formula	symmetry	functional	volume [Å3/atom]
Y7Au2S2	Imm2	DFT (r2SCAN)	25